First-principles data

r2SCAN+U run on AlCu4LiO8 (space group No. 216) finished: total spin moment = 0.00 μB/formula unit
r2SCAN+rVV10 run on NbNi4 (space group No. 166) (remark: another spin order may be lower) finished: total spin moment = 2.63 μB/formula unit
GGA-PBEsol run on PuPt4Ge12 (space group Im-3) finished: total spin moment = 0.00 μB/formula unit
GGA-PBEsol run on CrF6Hf (space group No. 148) (remark: another spin order may be lower) finished: total spin moment = 4.0 μB/formula unit
r2SCAN+rVV10 run on Hf2Te4Tl (space group No. 160) finished: total spin moment = 0.00 μB/formula unit
r²SCAN run on CsRbZnBrCl3 (space group Pnma) finished: total spin moment = 0.00 μB/formula unit
r2SCANh run on Li2MoO4 (space group I-4) finished: total spin moment = 0.00 μB/formula unit
r2SCAN+rVV10 run on X2-O5SiY2 (space group No. 15) finished: total spin moment = 0.00 μB/formula unit
HSE run on Bi4F9Mg2NaO4 (space group No. 36) finished: total spin moment = 0.00 μB/formula unit
r2SCAN+U run on Gd3MoO7 (space group P212121) finished: total spin moment = 0.00 μB/formula unit
HSE06+D3 run on CdMg4Te5 (space group No. 82) finished: total spin moment = 0.00 μB/formula unit
r²SCAN run on CoO6Rh3 (space group No. 146) (remark: the magnetic order is undecided) finished: total spin moment = 0.00 μB/formula unit
r²SCAN run on F22Pb8Zn3 (space group No. 1) finished: total spin moment = 0.00 μB/formula unit
AM05 run on Ag2Au3Ni3 (space group No. 42) (remark: doubtful; another spin order may be lower) finished: total spin moment = 0.89 μB/formula unit
r2SCAN+U run on La2MgMoO6 (space group No. 2) finished: total spin moment = 0.00 μB/formula unit
HSE run on AgBr3GeH3P (space group No. 160) finished: total spin moment = 0.00 μB/formula unit